Computed values

* NaNb12O33Ta [Amm2, #38]: r2SCAN (remark: with most of the surface rearranged) percentage area of the main crystallographic form in the equilibrium habit 77 %